r2SCAN run on TiAuB (Cmcm) finished: reflectance at a wavelength of 450 nm = 47 %, reflectance at a wavelength of 550 nm = 50 %, reflectance at a wavelength of 633 nm = 51 %, reflectance at a wavelength of 650 nm = 51 %
PET-OMAD-S (machine-learned potential) run on MoSi2-type Au₂Al (I4/mmm), (110) in-plane biaxial strain of +3%, no out-of-plane cell relaxation finished: wavenumber of the lowest-lying optical phonon at the Brillouin zone centre (negative if imaginary) = 58.98 cm^-1
PET-OMat-S (machine-learned potential) run on LaSiBi₂ (P4/mmm), in the LaGeBi₂ lattice finished: C44 = 16.39 GPa, Poisson's ratio νH in the Hill approximation = 0.369, longitudinal wave velocity of the polycrystalline aggregate = 2.847 km s⁻¹, isotropic aggregate VS = 1.298 km s⁻¹, Debye temperature derived from elastic moduli = 142.4 K
PBEsol+DMFT run on ScCrIr₆ (P4/mmm) finished: maximum long-time d-shell magnetic moment in the paramagnetic phase = 0.322 μ_B, largest instantaneous d-shell magnetic moment = 2.075 μ_B, mass enhancement m*/m = 1.077
r2SCAN run on La₃Ag₂Zn₂ (Immm) finished: EFG tensor eigenvalue Vzz for Ag = 12.6 ×10²¹ V/m², EFG asymmetry (Ag) = 0.36, EFG tensor eigenvalue Vzz for Zn = 6.15 ×10²¹ V/m², EFG asymmetry (Zn) = 0.17, Zn NQCC (absolute value) = 18.2 MHz, highest Zn NQR frequency = 5.42 MHz
r2SCAN+rVV10 run on Ag₂GaBSe₄ (I4̄), V_Ag⁰, Ag-rich finished: ΔEf = 0.41 eV
r2SCAN run on MgMnB₁₄ (Imma) finished: Bader volume averaged over Mg sites = 5.8 Å^3, Bader volume averaged over Mn sites = 8.4 Å^3, Bader volume averaged over B sites = 7.9 Å^3
HSE06 run on polar orthorhombic hafnium(IV) oxide (Pca2₁), F_O-Sc_Hf associate finished: Eb for Fermi energy at mid-gap (positive means attraction) = 0.50 eV, Eb for neutral defects (positive means attraction) = 5.44 eV
r2SCAN run on Ca₂Cu₇Al (P4̄m2) finished: cell volume per atom = 16.4 Å^3/atom
r2SCAN run on Ba2PtGe (Amm2) finished: EFG tensor eigenvalue Vzz for Ge = 2.24 ×10²¹ V/m², Ge NQCC (absolute value) = 10.6 MHz, highest Ge NQR frequency = 1.68 MHz
HSE06 run on La₂O₃ glass, Nb_La, site-averaged (remark: this method missed its lab check; a learned potential made the glass; only 2 of 6 sites gave a value) finished: vertical charge transition level above the VBM, charge +2 to +1 = 4.81 eV, vertical (Franck–Condon) +2 → +1 transition level below the CBM = 0.06 eV, vertical charge transition level above the VBM, charge +1 to 0 = 4.46 eV, vertical (Franck–Condon) +1 → 0 transition level below the CBM = 0.29 eV
r2SCAN+rVV10 with HSE06 band edges run on P-3m1 TiTe2(0001) on R-3m AgInO2(01-12) (remark: this method failed a lab check: a barrier's change between two metals on one substrate) finished: electron injection barrier = 0.625 eV, hole injection barrier = 0.992 eV
r2SCAN run on SmAlGe (I4₁md) finished: real part ε1 of the complex permittivity for 633 nm light = 2.0, ε2 at 633 nm = 21
r2SCAN+U run on double perovskite Ca2FeOsO6 (P21/c) finished: EFG tensor eigenvalue Vzz for Ca = -2.19 ×10²¹ V/m², EFG asymmetry (Ca) = 0.15, Ca NQCC (absolute value) = 2.16 MHz, highest Ca NQR frequency = 0.461 MHz, EFG tensor eigenvalue Vzz for Fe = -0.96 ×10²¹ V/m², EFG asymmetry (Fe) = 0.29
r2SCAN run on PtCoCuAl₂ (Cm) finished: unit-cell edge length a = 7.021 Å, cell length b = 4.055 Å, lattice constant c = 5.001 Å, mass density = 8.666 g/cm3, nearest-neighbor distance averaged over all atoms = 2.433 Å, average bond length from Co to its 11 closest atoms = 2.564 Å
r2SCAN run on Fe₄Ni₁₅Zn (P4/mmm) finished: Fe 3d orbital occupancy per atom = 6.6, band center ε_3d − EF of occupied Fe states = -3.75 eV, Ni 3d orbital occupancy per atom = 8.8, band center ε_3d − EF of occupied Ni states = -2.37 eV, Zn 3d orbital occupancy per atom = 10, band center ε_3d − EF of occupied Zn states = -7.33 eV